Simulation summary

DFT (r2SCAN) predicts that CaMgAu in P4/nmm has a resistivity times mean free path along worst axis of 20.6 ×10⁻¹⁶ Ω m².